Crystal; Symmetry; System; Functional; Lowest ω_opt(Γ) (< 0 if imaginary) [cm⁻¹]; Phonon contribution to the basal-plane electrical resistivity at 300 K [μΩ·cm]; ρ_ph(300 K) along c [μΩ·cm]; λ_e-ph; Mean free path l_e of conduction electrons at 300 K [nm]; observed
γ-TiAl; P4/mmm; +3% biaxial strain in the (001) plane, other dimensions held; r2SCAN meta-GGA; 262.1; 17.43; 30.00; 0.406; 5.329; unstrained TiAl (phase not stated): resistivity 48.5 μΩ cm (fused sample)